| formula | symmetry | functional | result | observed |
|---|---|---|---|---|
| hexagonal BaTl2 | P6_3/mmc | DFT (r2SCAN) | highest phonon energy ħω_max 14 meV | - |
| EuRu4Sb12 | Im-3 | hybrid DFT (HSE06) | Debye temp. 287 K | Debye temperature = 262 K (filled skutterudite, single crystal, calorimetric, fitted together with an Einstein mode) |
| tetragonal SmTl | P4/mmm | DFT (r2SCAN) | Sm 5d PDOS per atom integrated over occupied states 2.1; centroid of the occupied Sm 5d PDOS (EF = 0) -1.86 eV; Tl 6s PDOS per atom integrated over occupied states 1.3; centroid of the occupied Tl 6s PDOS (EF = 0) -6.83 eV; Tl 6p PDOS per atom integrated over occupied states 2.1; centroid of the occupied Tl 6p PDOS (EF = 0) -1.80 eV | - |
| Ba2SnGeN | P21/m | r²SCAN+rVV10 | resistivity–mean free path product along the worst axis 232 ×10⁻¹⁶ Ω m² | - |